crystal & symmetry & method & result \\
\hline
Ag2ZnSiS2Te2 & C2 & r²SCAN & cell volume (Z = 2) 397.1 Å³ \\
Ti2NF2I & Pmmm & SevenNet-0 (machine-learned potential) & cell volume (6 atoms) 94.60 Å³; volume per atom 15.77 Å³ \\